{"formula": "SrCaSb", "sg": "I4/mmm, no. 139", "xc": "r2SCAN with spin–orbit coupling", "remark": "The undoped crystal's own electrons and holes change the coefficient by 10 μV/K or more up to 10¹⁸ per cm³ at 300 K, up to 10²⁰ at 600 K and up to 10²¹ at 900 K, and the second set's often at heavier doping and lower temperature too. Those values, of which some even have their sign reversed, hang on the gap, and on giving electrons and holes the same relaxation time. r2SCAN usually makes a gap too narrow", "intrinsic thermopower at room temperature [μV K⁻¹]": -356, "intrinsic thermopower at 600 K [μV K⁻¹]": -233, "intrinsic thermopower at 900 K [μV K⁻¹]": -198}
{"formula": "Pt4CuZn8", "sg": "Pmm2", "xc": "r2SCAN", "volume per atom [Å³ per atom]": 14.4}
{"formula": "C₁₂H₁₄CuF₃O₂", "sg": "P1̄, no. 2", "xc": "r2SCAN+rVV10 shifted to the HSE06 gap", "photon energy at which the direct absorption coefficient reaches 1 μm⁻¹ [eV]": 3.51, "computed excess of the optical onset over the energy gap [eV]": 0.06, "photon energy at which the direct absorption coefficient reaches 10 μm⁻¹ [eV]": 4.28, "optical absorption coefficient for vertical transitions at a wavelength of 589 nm [per μm]": 0.00, "ideal solar cell efficiency for a 0.5 μm thick absorber with direct absorption only [%]": 1.1}
{"formula": "AuSn2SeS3", "sg": "R-3m", "xc": "r2SCAN+rVV10", "main component Vzz of the EFG tensor at Se [×10²¹ V/m²]": -8.27, "asymmetry parameter of the electric field gradient at Se": 0.00, "main component Vzz of the EFG tensor at S [×10²¹ V/m²]": -4.98, "asymmetry parameter of the electric field gradient at S": 0.43, "S quadrupolar coupling constant CQ (absolute value) [MHz]": 8.36, "max. NQR freq. (S) [MHz]": 4.31}
{"formula": "NaMnICl₂", "sg": "P2₁/m, no. 11", "xc": "HSE06", "computed VBM–CBM gap [eV]": 4.39}
{"formula": "V₂Ni₉Ge", "sg": "P4/mmm, no. 123", "xc": "r2SCAN with spin–orbit coupling", "magnetocrystalline anisotropy K [MJ/m³]": 0.13, "E_MCA [meV per magnetic atom]": 0.053}
{"formula": "monolayer Sb2Te3 on Cd(0001)", "xc": "r2SCAN+rVV10", "rigid work of separation [J m-2]": 0.489, "equilibrium interlayer distance deq [Å]": 3.19, "WF of the contact [eV]": 3.89, "vacuum level change (sheet-covered minus bare surface) [eV]": 0.270}
{"formula": "CaFe₂Si₂", "sg": "I4/mmm, no. 139", "case": "+2% [100] uniaxial strain, lateral dimensions fixed", "xc": "HSE12", "net magnetic moment μ [μ_B/atom]": 1.22}
{"formula": "Ba₂Cr₂Ti₄O₁₃", "sg": "C2/m, no. 12", "xc": "r2SCAN", "mass per unit volume [g/cm^3]": 4.91, "energy above the convex hull of competing phases [meV per atom]": -2, "cohesive energy [eV atom⁻¹]": 6.33}
{"formula": "PtO", "sg": "P4₂/m, no. 84", "xc": "TASK", "density of electronic states g(E) within roughly 0.4 eV on either side of the Fermi level [states/eV per atom]": 0.280}
{"formula": "Pr3GaSe2", "sg": "Immm", "xc": "r2SCAN", "G-modulus [GPa]": 39, "modulus of elasticity [GPa]": 98}
{"formula": "ZrCu₂Al₅", "sg": "I4/mmm, no. 139", "xc": "r2SCAN", "mass per unit volume [g/cm^3]": 4.88, "energy above the convex hull of competing phases [meV per atom]": 19, "cohesive energy [eV atom⁻¹]": 4.30, "total density of states (TDOS) at EF [per eV per atom]": 0.24}